First-principles data

[DFT-r2SCAN] perovskite LaZrO2N: root-mean-square displacement of lanthanum atoms along a at 298 K = 0.090 Å, rms displacement u_rms of La along [010] at T = 298 K = 0.072 Å, rms displacement of La along c at 298 K = 0.084 Å, root-mean-square displacement of zirconium atoms along a at 298 K = 0.060 Å, rms displacement u_rms of Zr along [010] at T = 298 K = 0.066 Å, rms displacement of Zr along c at 298 K = 0.059 Å
[DFT-r2SCAN] HfNi3P2 (C2/m): ρλ along the worst axis = 28.9 ×10⁻¹⁶ Ω m²
[DFT-HSE06] BaWNF5 (Pna21): calculated bandgap = 4.66 eV
[r2SCAN+U+rVV10 and PBEsol+U] V3WSe8 (Cm): highest thickness-shear piezoelectric coupling K² = 3.1 %, largest effective transverse piezoelectric coefficient of a clamped film = 0.86 C/m2, energy harvesting figure of merit in the optimum orientation = 2.9 GPa
[DFT-HSE06] LiTa3Ir4Sb4 (I-42m, No. 121): calculated bandgap = 1.31 eV
[DFT-r2SCAN] TiNb2V2B6 (Cmmm, No. 65): ρλ along the worst axis = 22.4 ×10⁻¹⁶ Ω m²
[DFT-r2SCAN] MoMn2Ni9 (P4/mmm, No. 123): bulk modulus K = 206 GPa
[DFT-r2SCAN] Ir2CrAl (P4/mmm): optical reflectivity R at 450 nm = 58 %, optical reflectivity R at 550 nm = 52 %, optical reflectivity R at 633 nm = 55 %, optical reflectivity R at 650 nm = 55 %
[DFT-r2SCAN] K4Sc14S21 (Cm, No. 8): net magnetic moment μ = 0.00 μ_B/atom
[r2SCAN+rVV10] C14H10S5 (P-1): first-neighbor distance r(C–H) = 1.08 Å, shortest C–C bond length = 1.35 Å, first-neighbor distance r(C–S) = 1.72 Å
[HSE06+SOC] ramsdellite-type titanium dioxide, n-type conduction: thermoelectric power (TEP) at 300 K with doping of 1e+18 per cubic centimetre = -693 μV/K, thermoelectric power (TEP) at 300 K with doping of 1e+19 per cubic centimetre = -495 μV/K, thermoelectric power (TEP) at 300 K with doping of 1e+20 per cubic centimetre = -298 μV/K, thermoelectric power (TEP) at 300 K with doping of 1e+21 per cubic centimetre = -117 μV/K
[DFT-PBEsol] HfMoCN (Pmn2_1, No. 31): minimum optical phonon frequency ω_min at the Γ point (imaginary modes negative) = 106.7 cm-1
[DFT-r2SCAN] CaCu6O8 (Fm-3m, No. 225): Ca-3d N(E_F) per eV per Ca atom = 0.014, Cu-3d N(E_F) per eV per Cu atom = 0.18, O-2p N(E_F) per eV per O atom = 0.15
[DFT-r2SCAN] Rh7Ir5 (Cmmm, No. 65): absorptive part of the interband relative permittivity at 0.5 eV = 138, absorptive part of the interband relative permittivity at 0.75 eV = 76, absorptive part of the interband relative permittivity at 1 eV = 56, absorptive part of the interband relative permittivity at 1.25 eV = 49, absorptive part of the interband relative permittivity at 1.5 eV = 47, absorptive part of the interband relative permittivity at 2 eV = 36
[DFT (LDA)] Ag2Au2SnPbO4 (C2, No. 5) (remark: doubtful: it includes the strain energy of another functional's geometry): ΔH_f = -0.65 eV/atom
[DFT-r2SCAN] MnInAl2 (P4/nmm, No. 129): mass density = 5.33 g/cm3, decomposition energy (negative if stable) = 32 meV atom⁻¹, cohesive energy of the solid = 3.37 eV/atom, D(E_F) = 0.39 per eV per atom
[DFT-r2SCAN] Sr2Pt4AuSb3 (P-4m2, No. 115): optical reflectivity R at 450 nm = 48 %, optical reflectivity R at 550 nm = 53 %, optical reflectivity R at 633 nm = 49 %, optical reflectivity R at 650 nm = 48 %
[DFT-r2SCAN] NaRh5P3 (P4/nmm): bulk modulus K = 128 GPa
[r2SCAN+rVV10 and HSE06] C4H10Cl2FeN2 (C2/c, No. 15): frequency ω of the strongest infrared-active mode = 3339 cm-1, maximum IR mode intensity = 488 km/mol, total infrared absorption intensity = 2124 km/mol, maximum polar LO phonon wavenumber = 3346 cm-1
[r2SCAN+SOC] AgSnSbS4 (Imma) (remark: The undoped crystal's own electrons and holes change the coefficient by 10 μV/K or more up to 10²⁰ per cm³ at 300 K, up to 10²⁰ at 600 K and up to 10²¹ at 900 K, and the second set's often at heavier doping and lower temperature too. Those values, of which some even have their sign reversed, hang on the gap, and on giving electrons and holes the same relaxation time. r2SCAN usually makes a gap too narrow. HSE06 gives these bands a gap of 0.43 eV): intrinsic σ/τ along c at 300 K = 0.83 ×10¹⁸ per Ω m s, intrinsic σ/τ along c at 600 K = 3.7 ×10¹⁸ per Ω m s, intrinsic σ/τ along c at 900 K = 8.2 ×10¹⁸ per Ω m s
[r2SCAN+rVV10] In3SnTe4 (I4/mmm, No. 139): average net Bader charge per In atom = 0.67 e, average net Bader charge per Sn atom = 0.67 e, average net Bader charge per Te atom = -0.67 e
[DFT-r2SCAN] Ru2FeAl (Fm-3m, No. 225): shear elastic modulus = 130 GPa, Young's modulus (Y) = 329 GPa, Poisson ratio (ν) = 0.26, mass density = 9.03 g/cm3, K = 232 GPa, Ranganathan–Ostoja-Starzewski anisotropy index = 0.26
[DFT-r2SCAN] HfZrAu6 (C2/m, No. 12): optical reflectivity R at 450 nm = 38 %, optical reflectivity R at 550 nm = 46 %, optical reflectivity R at 633 nm = 54 %, optical reflectivity R at 650 nm = 55 %
[r2SCAN+U] LiMnVF6 (P4_2nm, No. 102) (remark: without LO-TO splitting): highest phonon wavenumber at q = 0 (without LO–TO splitting) = 604 cm-1
[r2SCAN+SOC] CaBeAsH (P3m1, No. 156): average volume per atom = 14.6 Å³ per atom
[HSE06+SOC] AlN/GaN heterojunction on Al0.25Ga0.75N(0001) (remark: this method failed a lab check: barrier for holes): band offset VBM(first layer) − VBM(second layer) = -0.588 eV [experiment: the interface of AlN with GaN: valence band offset = 0.7 eV (in size, (0001) face)]
[r2SCAN with HSE06 band edges] Sr2VN3 (C2/c, No. 15), native vanadium interstitial: number of unpaired spins in charge state +5 = 0.00, number of unpaired spins in charge state +4 = 1, number of unpaired spins in charge state +3 = 2, number of unpaired spins in charge state +2 = 3
[r2SCAN+U and HSE06] ZnFe2F6 (P4_2/mnm, No. 136): maximum polar LO phonon wavenumber = 533 cm-1
[SOGGA11-X] CsAuS2O8 (P-1): calculated bandgap = 5.83 eV
[DFT-HSE06] CaMnBr4 (C2/m, No. 12): magnitude of the largest Mn magnetic moment within atomic spheres = 4.58 μB
[DFT-r2SCAN] MgVTeO6 (P-31c, No. 163): convex hull distance ΔE_hull = 81 meV atom⁻¹, cohesive energy of the solid = 4.88 eV/atom, mass density = 5.00 g/cm3, formation energy per atom including spin-orbit coupling = -2.018 eV/atom
[DFT-r2SCAN] In2WO6 (Pnnm, No. 58): ⟨V_Bader⟩(In) = 11.9 Å3, ⟨V_Bader⟩(W) = 8.6 Å3, ⟨V_Bader⟩(O) = 14.6 Å3